- SnSi (I-4m2): rSCAN cell volume (4 atoms) 85.73 Å³
- cinnabar-type HgTe: r²SCAN+rVV10 cell volume (Z = 3) 185.0 Å³, volume per atom 30.83 Å³
- ScAlO3 (R3c): rigid-ion Morse (force field) cell volume (hexagonal axes, 30 atoms) 301.2 Å³
- CsYS2 (R-3m): r2SCAN meta-GGA cell volume (hexagonal axes, 12 atoms) 350.3 Å³, volume per atom 29.19 Å³
- In2Ga2AlP4As (Cm): PET-OMat-S+D3(BJ) (machine-learned potential) cell volume (20 atoms) 452.7 Å³
- NbNiSi (P63mc): HSE06 hybrid DFT cell volume 81.77 Å³, number of atoms in the cell 6, volume per atom 13.63 Å³
- TiAgAl2 (P4/mmm): r2SCAN meta-GGA cell volume 64.51 Å³, number of formula units Z 1, volume per atom 16.13 Å³
- Cd2SeS (I41/amd): r²SCAN+rVV10 cell volume 340.8 Å³, number of formula units Z 4
- BaCaBiTaO6 (R3): r2SCAN meta-GGA cell volume (hexagonal axes) 451.4 Å³, number of atoms in the cell 30
- Sr2BaPbTe4 (P2/m): PET-OMAD-S (machine-learned potential) cell volume (8 atoms) 296.6 Å³
- CsCeZn2Br8 (R-3): r²SCAN+U cell volume (hexagonal axes, 36 atoms) 1246 Å³
- CaTl (R-3m): PET-OMAD-S (machine-learned potential) cell volume (hexagonal axes) 168.0 Å³, number of atoms in the cell 6, volume per atom 28.00 Å³
- Na2AuSb2 (Cmcm): r²SCAN+rVV10 cell volume (Z = 4) 535.4 Å³
- La4Ga3Si5 (Cm): PET-OMat-S (machine-learned potential) cell volume (Z = 2) 536.5 Å³, volume per atom 22.35 Å³
- K2SrAsS4 (P1): r²SCAN+rVV10 cell volume 450.2 Å³, number of atoms in the cell 16
- ZrTiFe2Ir2Si2 (P-4m2): r2SCAN meta-GGA cell volume 108.4 Å³, number of atoms in the cell 8
- BaCuAgSnS3Se (P1): SOGGA cell volume 190.9 Å³, number of atoms in the cell 8, volume per atom 23.87 Å³
- Mg2Cd3S3Se2 (R3m): PET-MAD-S 1.6+D3(BJ) (machine-learned potential) cell volume (hexagonal axes) 756.4 Å³, number of formula units Z 3
- Ba2CoSbO6 (P4mm): r2SCAN meta-GGA cell volume (Z = 1) 134.1 Å³
- CdIn2SiO6 (R-3): SevenNet-0 (machine-learned potential) cell volume (hexagonal axes) 357.3 Å³, number of atoms in the cell 30
- Mg7Li (P-6m2): vdW-DF-cx cell volume 179.6 Å³, number of formula units Z 1, volume per atom 22.45 Å³
- Mg2AlGa3O8 (R-3m): r2SCAN meta-GGA cell volume (hexagonal axes) 425.4 Å³, number of atoms in the cell 42, volume per atom 10.13 Å³
- CuAu-ordered InGaSb2: CHGNet 0.3.0 (machine-learned potential) cell volume 132.9 Å³, number of atoms in the cell 4
- Nb3MoS7Se (P3m1): PBE+D3(BJ) cell volume 224.6 Å³, number of formula units Z 1
- SrO2 (Immm): r²SCAN+D3(BJ)-ATM cell volume (Z = 2) 90.46 Å³
- double perovskite Sr2YSbO6: r2SCAN meta-GGA cell volume (20 atoms) 281.2 Å³
- LaRuGe2 (P21/m): r2SCAN meta-GGA cell volume (8 atoms) 166.3 Å³
- NaCuTe (P4/nmm): r²SCAN+rVV10 cell volume 132.5 Å³, number of atoms in the cell 6, volume per atom 22.08 Å³
- orthorhombic tridymite (SiO2) (C2221): GGA-PBE cell volume 377.4 Å³, number of formula units Z 8, volume per atom 15.72 Å³
- Sc2AlN3 (P-3m1): PET-MAD-S 1.6 (machine-learned potential) cell volume (Z = 1) 61.54 Å³
- Ho2O3 (Ia-3): r2SCAN meta-GGA cell volume (Z = 16) 1166 Å³, volume per atom 14.58 Å³
- Ga3AlN2As2 (Cm): GGA-PBEsol cell volume 258.1 Å³, number of formula units Z 2, volume per atom 16.13 Å³